Computed values

tetragonal LiPa3O8 (I4/mmm, No. 139)
functional: DFT-r2SCAN
E_form: -3.70 eV per atom

monoclinic GaSnF7 (P2_1, No. 4)
functional: r2SCAN+rVV10
E_form: -2.77 eV per atom

AlB2-type lutetium diboride
functional: rVV10
E_form: -0.63 eV per atom

rhombohedral In6AlSb7 (R3m, No. 160)
functional: DFT-PBEsol
E_form: -0.07 eV per atom

orthorhombic La3Mg2Au3Sn (Amm2, No. 38)
functional: DFT-r2SCAN
E_form: -0.81 eV per atom

triclinic Cu4MgO3 (P-1, No. 2)
functional: DFT-r2SCAN
E_form: -0.94 eV per atom

orthorhombic Hf3TaSiGe (Aem2, No. 39)
functional: PET-MAD-S 1.6 (machine-learned potential)
E_form: -0.68 eV per atom

LiBi2 (I4/mmm)
functional: optB86b-vdW
E_form: -0.21 eV per atom

tetragonal MgIn2GeN4 (I-42m, No. 121)
functional: TM
E_form: -0.30 eV per atom

orthorhombic Pb3Cd2Se2Te3 (Immm, No. 71)
functional: OFR2
remark: doubtful: it includes the strain energy of another functional's geometry
E_form: -0.46 eV per atom

tetragonal Cu5Sn4 (I4/mmm, No. 139)
functional: SG4
remark: doubtful: it includes the strain energy of another functional's geometry
E_form: 0.05 eV per atom

monoclinic MoO(P2O7) (P2_1/c, No. 14)
functional: DFT-r2SCAN
E_form: -2.16 eV per atom